Simulation summary

1. K₃NpS₄ in P2/c: r2SCAN+rVV10 me*[001] 2.0 m_0, electron mass parallel to the b-axis 11 m_0
2. Ba2LaNpO6 in P21/c: HSE calculated electronic band gap 3.15 eV
3. Ca₃Mn₂Si₄O₁₄ in C2/c: r2SCAN+U cell volume per atom 11.8 Å³ per atom
4. V2FeC2 in I4/mmm, double counting: fixed, bands: pbesol, kelvin: 600: PBEsol+DMFT at 600 K with a fixed double counting, paramagnetic DMFT bandgap Eg in the PM phase 0.0 eV, effective mass enhancement from dynamical mean-field theory 2.51, Sommerfeld coefficient γ per formula unit from DMFT 22.4 mJ/(mol K²), largest long-lived local moment along one axis in paramagnetic DMFT 1.43 μ_B, largest single-axis instantaneous local moment from dynamical mean-field theory 2.17 μ_B
5. CuHg₂AlTe₄ in Pmn2₁, ε_[100] = -2%, uniaxial: r²SCAN absorption edge at α = 10 μm⁻¹ 1.827 eV, reflectance (589 nm) 38.28 %, index of refraction n for 589 nm light 3.893, extinction coefficient κ (λ = 589 nm) 1.136, index of refraction n for 193 nm light 1.571, extinction coefficient κ (λ = 193 nm) 2.089
6. CaSi(BO₃)₂ in R-3, holmium replacing calcium (Ho_Ca): r2SCAN with HSE06 band edges luminescence band width at 300 K for capture of a hole by the defect with charge 0 1.09 eV
7. ScMg₄Pt₁₅ in P4/mmm: r²SCAN rigidity modulus 89.5 GPa, elastic modulus (E) 235 GPa, lateral contraction ratio ν 0.31, calculated density 16.7 g/cc, modulus of hydrostatic compression 208 GPa, universal anisotropy 0.46
8. PuPd₂Si₂ in I4/mmm: r²SCAN plasma frequency 3.16 eV, vF,rms 2.81 ×10⁵ m/s, ρ0 × λ 15.2 ×10⁻¹⁶ Ω m², smallest intraband plasma frequency 2.96 eV, maximum plasma energy ħω_p 3.25 eV, ρ0λ along the best axis 15.1 ×10⁻¹⁶ Ω m²
9. SnAsSe₃ in R3m: r2SCAN+rVV10 charge-current spin polarization Pj (majority spin positive) 0.00 %, rms electron velocity at the Fermi level 4.27 10⁵ m/s, smallest unscreened plasma frequency for any polarisation direction 2.72 eV, ρλ product 22.9 10⁻¹⁶ Ω m², ρ × λ (best axis) 20.8 10⁻¹⁶ Ω m², worst-axis ρλ product 28.6 10⁻¹⁶ Ω m²
10. Si₀.₈₁₂₅Ge₀.₁₈₇₅/Ge interface, coherently strained to (001)-oriented Si₀.₅Ge₀.₅: HSE06 + spin-orbit coupling conduction band offset ΔEc (positive if lower in Si₀.₈₁₂₅Ge₀.₁₈₇₅) 0.530 eV, valence band offset ΔEv (positive if lower in Ge) -0.698 eV, calculated bandgap of Si₀.₈₁₂₅Ge₀.₁₈₇₅ 0.849 eV, calculated bandgap of Ge 0.681 eV
11. ordered K₁.₅Na₀.₅S in Ibam: r2SCAN+rVV10 average electron effective mass 0.35 m_0
12. RbVP₂O₇ in P2₁/c: r2SCAN+U V quadrupolar coupling magnitude 11.3 MHz, highest nuclear quadrupole resonance frequency of vanadium 2.43 MHz
13. Ti3MoN2 in Imm2: r²SCAN E_form -1.18 eV/atom
14. Ag₃Pd in I4/mmm: HSE lowest q = 0 optical phonon frequency ν_opt (minus sign if imaginary) 114.7 1/cm
15. C₁₅H₁₇ClN₂ in P-1: r2SCAN+rVV10 energy above the convex hull 191 meV/atom, energy of cohesion 4.81 eV/atom, calculated density 1.39 g/cc
16. TiFeRuSn in F-43m: r²SCAN (remark: may be too low, without LO-TO splitting) phonon cutoff frequency 301 1/cm
17. BaZnAl in P-6m2: r²SCAN unscreened Drude ħω_p 4.32 eV, minimum Drude plasma frequency over polarization directions 1.80 eV, lowest bulk plasmon energy 9.46 eV, localized surface plasmon resonance quality factor −ε1/ε2 at 633 nm 0.95, solar absorptance of an opaque sample 42 %, daylight transmission at 10 nm thickness 52 %
18. ZrAl3-type Pd₃In: r²SCAN rms atomic displacement of palladium per Cartesian direction at 298 K 0.081 Å, rms atomic displacement of indium per Cartesian direction at 298 K 0.078 Å
19. Ti₆Sn₂C in Fm-3m: r²SCAN cell volume per atom 16.3 Å³ per atom
20. CsCl-type PrZn: r²SCAN rigidity modulus 28.8 GPa, elastic modulus (E) 73.6 GPa, lateral contraction ratio ν 0.28, calculated density 6.76 g/cc, modulus of hydrostatic compression 54.6 GPa, universal anisotropy 0.53
21. PdPt₆Cu in Fm-3m: r²SCAN ε1 at 633 nm -23, imaginary part of the relative permittivity at 633 nm 22
22. C4H2CoN2O5S in P21: HSE calculated smallest direct gap 3.34 eV
23. K₂InNpBr₈ in P2/m: r2SCAN+rVV10 average electron effective mass 0.85 m_0
24. SmCo₂In in Pmma: GGA-PBEsol ρ(300 K) 180.0 μΩ-cm
25. single-layer BiOBr in contact with VS₂: r2SCAN+rVV10 with HSE06 band edges (remark: this method failed a lab check: a barrier's change between two contacts, against spectra) Schottky barrier Φp 2.28 eV
26. YWO₄ in Cmmm: r2SCAN+U and HSE06 max. polar LO freq. 859 1/cm
27. CeHf₃O₈ in P-1, (010) slab, O termination above O and O: r²SCAN outward displacement of the outermost O atoms relative to the slab centre -0.18 Å
28. C₃H₄AgN₃ in Pna2₁: r2SCAN+rVV10 4d orbital population per Ag atom (occupied states) 9.8, DOS-weighted average of E − E_VBM over occupied Ag 4d states -1.61 eV, 2p orbital population per C atom (occupied states) 2.6, DOS-weighted average of E − E_VBM over occupied C 2p states -5.47 eV, 2p orbital population per N atom (occupied states) 3.6, DOS-weighted average of E − E_VBM over occupied N 2p states -4.35 eV
29. ErPd₂Ge in Pnma: r²SCAN (remark: metallic, and in good metals electrons carry most of the heat) Pugh ratio (K/G) 2.75, longitudinal wave speed cL 4.32 km/s, shear sound velocity 2.14 km/s, Debye velocity 2.40 km/s, Debye characteristic temperature 273 K, κph,min 0.70 W/(m·K)
30. hexagonal MnSb: r²SCAN d(log moment)/d(log volume) 0.71, modulus of hydrostatic compression 53.3 GPa
31. single-layer SnS in contact with Ti(0001): r2SCAN+rVV10 (remark: the sheet didn't stay whole) unrelaxed interfacial cleavage energy 5.061 J/m², work function Φ of the contact 4.633 eV, E_vac(with sheet) − E_vac(without sheet) -0.306 eV
32. CoSbS in P2₁3: r²SCAN largest squared electromechanical coupling factor for thickness-shear vibration 0.0 %, highest e31,f under substrate clamping 0.11 C/m², maximum thin-film energy harvesting figure of merit 0.05 GPa